Calculated properties

Q: What does r2SCAN give for TiCoRhGa [F-43m]?
A: The energy above hull is 10 meV/atom, the cohesive energy is 5.14 eV/atom, the states at Fermi level is 0.31 per eV per atom, the unenhanced Sommerfeld coefficient is 2.96 mJ/(mol K²) and the density is 8.71 g/cm³.

Q: What does r²SCAN+rVV10 give for Na2Mn2TiTe6 [#12]?
A: The energy above hull is 44 meV/atom, the cohesive energy is 3.37 eV/atom, the states at Fermi level is 0.39 per eV per atom, the unenhanced Sommerfeld coefficient is 10.2 mJ/(mol K²), the density is 5.18 g/cm³ and the formation energy with spin-orbit coupling is -0.715 eV/atom.

Task: estimate the r2SCAN result for Ti4RhAu [#123].
Answer: energy above hull 30 meV/atom, cohesive energy 5.11 eV/atom, states at Fermi level 0.49 per eV per atom, unenhanced Sommerfeld coefficient 6.96 mJ/(mol K²), density 8.43 g/cm³ and formation energy with spin-orbit coupling -0.523 eV/atom

Task: estimate the r2SCAN result for Sr2Pd4Sn3Ge [#115].
Answer: energy above hull 30 meV/atom, cohesive energy 4.08 eV/atom, states at Fermi level 0.49 per eV per atom, unenhanced Sommerfeld coefficient 11.6 mJ/(mol K²), density 7.59 g/cm³ and formation energy with spin-orbit coupling -0.709 eV/atom

Q: What does r2SCAN give for ZrTi2Ga4 [I4/mmm]?
A: The energy above hull is 0.0 meV/atom, the cohesive energy is 4.36 eV/atom, the states at Fermi level is 0.62 per eV per atom, the unenhanced Sommerfeld coefficient is 10.15 mJ/(mol K²) and the density is 6.68 g/cm³.

Task: estimate the r2SCAN result for La2Pt4InGa3 [#115].
Answer: energy above hull 13 meV/atom, cohesive energy 5.18 eV/atom, states at Fermi level 0.70 per eV per atom, unenhanced Sommerfeld coefficient 16.5 mJ/(mol K²), density 11.31 g/cm³ and formation energy with spin-orbit coupling -1.008 eV/atom

Task: estimate the r2SCAN result for La3Cu2Al3 [#63].
Answer: energy above hull 41 meV/atom, cohesive energy 4.16 eV/atom, states at Fermi level 0.61 per eV per atom, unenhanced Sommerfeld coefficient 11.44 mJ/(mol K²) and density 5.63 g/cm³

Task: estimate the r2SCAN result for MgHf4Rh5 [#123].
Answer: energy above hull 47 meV/atom, cohesive energy 6.32 eV/atom, states at Fermi level 0.60 per eV per atom, unenhanced Sommerfeld coefficient 14.1 mJ/(mol K²), density 12.35 g/cm³ and formation energy with spin-orbit coupling -0.889 eV/atom

Q: What does r2SCAN give for CaPtGe2 [#63]?
A: The energy above hull is 33 meV/atom, the cohesive energy is 4.64 eV/atom, the states at Fermi level is 0.38 per eV per atom, the unenhanced Sommerfeld coefficient is 3.56 mJ/(mol K²), the density is 7.75 g/cm³ and the formation energy with spin-orbit coupling is -0.747 eV/atom.

Q: What does r2SCAN give for La3Au2 [P4/mbm]?
A: The energy above hull is 36 meV/atom, the cohesive energy is 4.43 eV/atom, the states at Fermi level is 1.06 per eV per atom, the unenhanced Sommerfeld coefficient is 12.50 mJ/(mol K²), the density is 9.21 g/cm³ and the formation energy with spin-orbit coupling is -0.729 eV/atom.

Task: estimate the r2SCAN result for SrMgRh [#189].
Answer: energy above hull 60 meV/atom, cohesive energy 3.26 eV/atom, states at Fermi level 0.52 per eV per atom, unenhanced Sommerfeld coefficient 3.69 mJ/(mol K²) and density 5.14 g/cm³

Q: What does r2SCAN give for ZrV6Ge6 [P6/mmm]?
A: The energy above hull is 0.0 meV/atom, the cohesive energy is 4.87 eV/atom, the states at Fermi level is 0.41 per eV per atom, the unenhanced Sommerfeld coefficient is 12.5 mJ/(mol K²) and the density is 7.13 g/cm³.

Task: estimate the r²SCAN+rVV10 result for Y3In3ZrTe8 [#166].
Answer: energy above hull 32 meV/atom, cohesive energy 4.24 eV/atom, states at Fermi level 0.07 per eV per atom, unenhanced Sommerfeld coefficient 2.7 mJ/(mol K²), density 5.63 g/cm³ and formation energy with spin-orbit coupling -1.102 eV/atom

Task: estimate the r2SCAN result for HfTa4Fe5 [#123].
Answer: energy above hull 71 meV/atom, cohesive energy 6.22 eV/atom, states at Fermi level 0.60 per eV per atom, unenhanced Sommerfeld coefficient 14.0 mJ/(mol K²), density 13.45 g/cm³ and formation energy with spin-orbit coupling -0.078 eV/atom

Experimentally, ScAl3 (Pm-3m) has a density of 3.032 g/cm³ (X-ray density).
Q: What does r2SCAN give for D022-scandium trialuminide (ScAl3)?
A: The energy above hull is 105 meV/atom, the cohesive energy is 4.08 eV/atom, the states at Fermi level is 0.47 per eV per atom, the unenhanced Sommerfeld coefficient is 4.44 mJ/(mol K²) and the density is 2.97 g/cm³.

Task: estimate the r2SCAN result for BaSr2In6 [#191].
Answer: energy above hull 77 meV/atom, cohesive energy 2.78 eV/atom, states at Fermi level 0.56 per eV per atom, unenhanced Sommerfeld coefficient 11.88 mJ/(mol K²) and density 5.48 g/cm³

Q: What does r2SCAN give for Ca2N2Br [C2/c]?
A: The energy above hull is 47 meV/atom, the cohesive energy is 4.28 eV/atom, the states at Fermi level is 0.26 per eV per atom, the unenhanced Sommerfeld coefficient is 3.10 mJ/(mol K²) and the density is 3.46 g/cm³.

Task: estimate the r2SCAN result for Sc5Ni3 [#193].
Answer: energy above hull 58 meV/atom, cohesive energy 4.57 eV/atom, states at Fermi level 0.94 per eV per atom, unenhanced Sommerfeld coefficient 17.76 mJ/(mol K²) and density 4.65 g/cm³

Task: estimate the r2SCAN result for DyCoIn5 [#123].
Answer: energy above hull 0.0 meV/atom, states at Fermi level 0.31 per eV per atom, unenhanced Sommerfeld coefficient 5.11 mJ/(mol K²) and density 8.63 g/cm³

Q: What does r2SCAN give for TiVMnFe [F-43m]?
A: The energy above hull is 76 meV/atom, the cohesive energy is 4.46 eV/atom, the states at Fermi level is 0.59 per eV per atom, the unenhanced Sommerfeld coefficient is 5.52 mJ/(mol K²) and the density is 6.53 g/cm³.

Q: What does r²SCAN+rVV10 give for In2Pu2Br7 [Cmmm]?
A: The energy above hull is 64 meV/atom, the cohesive energy is 3.58 eV/atom, the states at Fermi level is 0.73 per eV per atom, the unenhanced Sommerfeld coefficient is 18.8 mJ/(mol K²), the density is 5.71 g/cm³ and the formation energy with spin-orbit coupling is -1.432 eV/atom.

Task: estimate the r2SCAN result for TiMnCu4Zn2 [#123].
Answer: energy above hull 38 meV/atom, cohesive energy 3.41 eV/atom, states at Fermi level 0.49 per eV per atom, unenhanced Sommerfeld coefficient 9.28 mJ/(mol K²) and density 7.81 g/cm³

Task: estimate the r²SCAN+rVV10 result for ZnScTe [#166].
Answer: energy above hull 116 meV/atom, cohesive energy 3.66 eV/atom, states at Fermi level 0.25 per eV per atom, unenhanced Sommerfeld coefficient 1.80 mJ/(mol K²), density 5.16 g/cm³ and formation energy with spin-orbit coupling -0.860 eV/atom

Task: estimate the r2SCAN result for Zr5Pd [#123].
Answer: energy above hull 38 meV/atom, cohesive energy 5.63 eV/atom, states at Fermi level 1.04 per eV per atom, unenhanced Sommerfeld coefficient 14.64 mJ/(mol K²) and density 7.19 g/cm³

Task: estimate the r2SCAN result for Y3PdPt [#2].
Answer: energy above hull 96 meV/atom, cohesive energy 5.30 eV/atom, states at Fermi level 0.85 per eV per atom, unenhanced Sommerfeld coefficient 10.05 mJ/(mol K²), density 7.35 g/cm³ and formation energy with spin-orbit coupling -0.864 eV/atom

Q: What does r2SCAN give for Cs2Au3H6 [#12]?
A: The energy above hull is 48 meV/atom, the cohesive energy is 2.52 eV/atom, the states at Fermi level is 0.04 per eV per atom, the unenhanced Sommerfeld coefficient is 1.1 mJ/(mol K²), the density is 6.19 g/cm³ and the formation energy with spin-orbit coupling is -0.195 eV/atom.

Q: What does r2SCAN give for Mg2Ag2Ga3 [#12]?
A: The energy above hull is 60 meV/atom, the cohesive energy is 2.60 eV/atom, the states at Fermi level is 0.26 per eV per atom, the unenhanced Sommerfeld coefficient is 4.34 mJ/(mol K²) and the density is 6.10 g/cm³.

Task: estimate the r2SCAN result for V4W3Mo [#47].
Answer: energy above hull 7 meV/atom, cohesive energy 6.12 eV/atom, states at Fermi level 0.79 per eV per atom, unenhanced Sommerfeld coefficient 14.96 mJ/(mol K²), density 12.29 g/cm³ and formation energy with spin-orbit coupling -0.086 eV/atom

Task: estimate the r2SCAN result for La6Pt13Al4 [Im-3m].
Answer: energy above hull 1 meV/atom, cohesive energy 6.06 eV/atom, states at Fermi level 0.36 per eV per atom, unenhanced Sommerfeld coefficient 19.6 mJ/(mol K²), density 12.51 g/cm³ and formation energy with spin-orbit coupling -1.169 eV/atom

Task: estimate the r2SCAN result for Ti2CoPd [P4/mmm].
Answer: energy above hull 45 meV/atom, cohesive energy 4.98 eV/atom, states at Fermi level 0.98 per eV per atom, unenhanced Sommerfeld coefficient 9.20 mJ/(mol K²) and density 7.44 g/cm³

Task: estimate the r2SCAN result for NiCu5Ga2 [#123].
Answer: energy above hull 40 meV/atom, cohesive energy 3.85 eV/atom, states at Fermi level 0.37 per eV per atom, unenhanced Sommerfeld coefficient 6.88 mJ/(mol K²) and density 8.97 g/cm³

Task: estimate the r2SCAN result for Mg4Ga5Sn [#123].
Answer: energy above hull 132 meV/atom, cohesive energy 2.47 eV/atom, states at Fermi level 0.36 per eV per atom, unenhanced Sommerfeld coefficient 8.4 mJ/(mol K²), density 4.82 g/cm³ and formation energy with spin-orbit coupling -0.041 eV/atom